First-principles data

Within r²SCAN+rVV10, MnSbSe2 [P21/m] is found to have an E_hull of 87 meV atom⁻¹, a cohesive energy E_c of 3.42 eV per atom, a density of states at the Fermi level of 0.31 per eV per atom, a bare electronic specific heat coefficient γ of 2.92 mJ/(mol K²), a crystal density of 5.60 g/cc and an E_form (SOC) of -0.498 eV per atom.
Within r²SCAN, In5CuY3 [P-62m] is found to have an E_hull of 5 meV atom⁻¹, a cohesive energy E_c of 3.70 eV per atom, a density of states at the Fermi level of 0.40 per eV per atom, a bare electronic specific heat coefficient γ of 8.46 mJ/(mol K²) and a crystal density of 6.97 g/cc.
WCr4 [I4/m] was studied in r²SCAN, where its E_hull equals 125 meV atom⁻¹, its cohesive energy E_c equals 4.26 eV per atom, its density of states at the Fermi level equals 0.20 per eV per atom, its bare electronic specific heat coefficient γ equals 2.35 mJ/(mol K²), its crystal density equals 9.75 g/cc and its E_form (SOC) equals 0.131 eV per atom.
Within r²SCAN, CoFe2Ti3 [P4/mmm] is found to have an E_hull of 7 meV atom⁻¹, a cohesive energy E_c of 4.97 eV per atom, a density of states at the Fermi level of 0.48 per eV per atom, a bare electronic specific heat coefficient γ of 6.72 mJ/(mol K²) and a crystal density of 6.61 g/cc.